Formula; Space group; Functional; Remark; Result
UZr2F11; Ibam; r2SCAN+U; -; "unit cell volume 878.6 Å³; number of formula units Z 4; volume per atom 15.69 Å³"
CdMnTe2; Pmn21; GGA-PBE; not the ground state; volume of the unit cell (Z = 2) 270.1 Å³